With r²SCAN's bands fitted to HSE06's (with spin-orbit coupling), we obtain for Sr2AlNbO6 in Fm-3m (temperature: 600, bands: hse06, doping: 21) a bandgap of the input band structure (HSE06 with spin-orbit coupling, negative if the bands overlap) of 4.48 eV.

Calculations on Bi2S3 in R-3m (temperature: 300, bands: hse06, doping: 19) with r²SCAN's bands fitted to HSE06's (with spin-orbit coupling) yield a bandgap of the input band structure (HSE06 with spin-orbit coupling, negative if the bands overlap) of 0.70 eV.

With r²SCAN's bands fitted to HSE06's (with spin-orbit coupling), we obtain for tetragonal H4Li2Mg in #91 a bandgap of the input band structure (HSE06 with spin-orbit coupling, negative if the bands overlap) of 4.63 eV.